Within r²SCAN, Nb4ScC4N [I4/mmm] is found to have a volume of the conventional unit cell (Z = 2) of 225.2 Å³ and a volume per atom of 11.26 Å³.